Simulation summary

We ran MACE-MPA-0 (machine-learned potential) on orthorhombic Mo2 Ni1 Ru1 [Pmmm] and found that its volume of the conventional unit cell is 55.99 Å³ and its number of atoms in the cell is 4.
We ran SevenNet-0 (machine-learned potential) on cubic Cr1 H6 Rb3 [Fm3̄m] and found that its unit cell volume is 700.2 Å³ and its number of atoms in the cell is 40.
When cubic Hf [Fm3̄m] is calculated with r²SCAN, the volume of the conventional unit cell is 89.72 Å³ and the number of atoms in the cell is 4.
We ran r²SCAN on monoclinic Cu2 Pt8 Sn1 [C2/m] and found that its cell volume V (Z = 2) is 331.5 Å³.
When Ba2N2Cl [C2/c] is calculated with r²SCAN+rVV10, the cell volume V is 462.6 Å³ and the number of formula units Z is 4.
We ran MACE-MPA-0 (machine-learned potential) on rhombohedral Ag1 Co1 Mo3 Nb3 [R3] and found that its volume of the conventional unit cell (hexagonal axes) is 387.3 Å³ and its number of formula units Z is 3.
When monoclinic Ge1 Si7 V1 W3 [Cm] is calculated with GGA-PBEsol, the unit cell volume (24 atoms) is 321.0 Å³.
We ran PBE+U on trigonal Ba2 In1 O6 V1 [P3̄m1] and found that its unit cell volume is 430.5 Å³ and its number of formula units Z is 3.
We ran HSE03 on tau-MnAl (remark: doubtful) and found that its unit-cell volume is 30.51 Å³ and its number of formula units Z is 1.
We ran r²SCAN+rVV10 on TaRhSn [F-43m] and found that its unit-cell volume is 231.1 Å³ and its number of formula units Z is 4.
When GaAl3P2As2 [R3m] is calculated with rSCAN, the unit cell volume (hexagonal axes) is 518.0 Å³ and the number of formula units Z is 3.
When Sr2TiVO6 [P4/mmm] is calculated with WC, the volume of the conventional unit cell (Z = 1) is 115.3 Å³.
When Li2PdPt [P-6m2] is calculated with r²SCAN, the cell volume is 54.56 Å³, the number of formula units Z is 1 and the volume per atom is 13.64 Å³.
We ran B3LYP on B19 TiPt [Pmma] and found that its unit-cell volume is 63.80 Å³, its number of atoms in the cell is 4 and its volume per atom is 15.95 Å³.
We ran r²SCAN+rVV10 on monoclinic Rb3 Sc2 Se6 U1 [C2/m] and found that its unit cell volume (24 atoms) is 690.7 Å³ and its volume per atom is 28.78 Å³.
When monoclinic La1 Li2 Se4 Y1 [P2/m] is calculated with r²SCAN, the volume of the conventional unit cell (8 atoms) is 197.4 Å³.
We ran r²SCAN on monoclinic Ac2 Na1 O6 Sb1 [P2₁/c] and found that its conventional cell volume is 289.8 Å³, its number of formula units Z is 2 and its volume per atom is 14.49 Å³.
We ran GGA-PBEsol on β′-TaRu and found that its volume of the unit cell (2 atoms) is 31.00 Å³.
When monoclinic Ag2 F9 Rb3 Sr1 [C2/m] is calculated with r²SCAN, the unit-cell volume (30 atoms) is 539.4 Å³.
When orthorhombic Co1 La1 Pt1 Sc1 Zn4 [Amm2] is calculated with r²SCAN+rVV10, the unit cell volume is 282.1 Å³ and the number of atoms in the cell is 16.
When FeAl [Imma] is calculated with PET-OMat-S (machine-learned potential), the cell volume (8 atoms) is 99.94 Å³ and the volume per atom is 12.49 Å³.
We ran PET-MAD-S 1.6 (machine-learned potential) on hexagonal K1 P1 Zn1 [P6̄m2] and found that its volume of the unit cell (Z = 1) is 72.19 Å³.
When triclinic C2 Cu1 N2 S2 [P1̄] is calculated with rev-vdW-DF2, the unit cell volume is 119.1 Å³, the number of atoms in the cell is 7 and the volume per atom is 17.01 Å³.
We ran SevenNet-0 (machine-learned potential) on La2CoCuC [P4/mmm] and found that its volume of the unit cell is 103.0 Å³ and its number of atoms in the cell is 5.